{"formula": "CsPdO6Cl", "sg": "P312", "xc": "HSE06+BSE", "photon energy of the first optically allowed exciton resonance [eV]": 2.502}
{"formula": "BN", "sg": "Fmm2", "case": "+3% [100]/[010] shear strain", "xc": "HSE06+BSE", "photon energy of the first optically allowed exciton resonance [eV]": 5.051, "BSE refractive index at 589 nm": 2.203, "measured": "unstrained BN (zincblende, F-43m): refractive index = 2.117 (nominally at 540-590 nm)"}